| Crystal | Symmetry | Method | net spin moment [μB per atom] |
|---|---|---|---|
| CsCuZrTeSe2 | Cmcm, no. 63 | r2SCAN+rVV10 | 0.00 |
| PdPtCuBe | P4/nmm | r2SCAN meta-GGA | 0.00 |
| SrPd2Si2 | I4/mmm, no. 139 | r2SCAN meta-GGA | 0.00 |
| half-Heusler MnNiAs | - | GGA-PBE | 1.33 |
| NaSbP2Se6 | R3, no. 146 | r2SCAN+rVV10 | 0.00 |
| cubic BAs | - | HSE06 hybrid DFT | 0.00 |
| CsAlO2 | Immm | r2SCAN meta-GGA | 0.00 |
| Li2PoCl6 | P-31m, no. 162 | r2SCAN meta-GGA | 0.00 |